Calculated properties

| Formula | Symmetry | Case | Functional | Result |
|---|---|---|---|---|
| TiTaNiGe5 | P4/mmm | - | SevenNet-0 (machine-learned potential) | lowest Γ-point phonon frequency excluding acoustic modes (imaginary reported as negative) -65.28 cm⁻¹ |
| BaNi | P6_3/mmc | with the lattice vectors of BaPt | MACE-MPA-0 (machine-learned potential) | lowest Γ-point phonon frequency excluding acoustic modes (imaginary reported as negative) -50.31 cm⁻¹ |
| SnPbGe2 | Pmc2_1 | +1.6% biaxial strain parallel to (001), zero out-of-plane strain | r²SCAN | lowest Γ-point phonon frequency excluding acoustic modes (imaginary reported as negative) 30.06 cm⁻¹ |
| K3H2Br | P-3m1 | - | r²SCAN | lowest Γ-point phonon frequency excluding acoustic modes (imaginary reported as negative) 60.40 cm⁻¹; mean high-frequency relative permittivity 2.547; static refractive index n(0) averaged over directions 1.596; ne − no 0.001 |
| CaLa2TiO6 | R-3 | - | PBEsol | lowest Γ-point phonon frequency excluding acoustic modes (imaginary reported as negative) 55.61 cm⁻¹ |
| Sc2AsPSe8 | C2 | - | rVV10 | lowest Γ-point phonon frequency excluding acoustic modes (imaginary reported as negative) 37.94 cm⁻¹ |
| Zn5S2SeTe2 | Cm | -2% biaxial strain parallel to (001) | PBEsol | lowest Γ-point phonon frequency excluding acoustic modes (imaginary reported as negative) 45.98 cm⁻¹ |
| MnVCo6Ga4 | C2/m | - | PBEsol | lowest Γ-point phonon frequency excluding acoustic modes (imaginary reported as negative) 105.4 cm⁻¹ |
| COS | R3m | at 4.5 GPa | rVV10 | lowest Γ-point phonon frequency excluding acoustic modes (imaginary reported as negative) 169.3 cm⁻¹ |
| Cu2CdSiSe4 | Pmn2_1 | +2% strain applied along the [100] axis | r²SCAN | lowest Γ-point phonon frequency excluding acoustic modes (imaginary reported as negative) 40.33 cm⁻¹ |
| Mg2CdHgZnSe5 | Cm | - | PBEsol | lowest Γ-point phonon frequency excluding acoustic modes (imaginary reported as negative) 27.39 cm⁻¹ |
| NaSr2LaSe4 | P2/m | - | r²SCAN | lowest Γ-point phonon frequency excluding acoustic modes (imaginary reported as negative) 64.18 cm⁻¹ |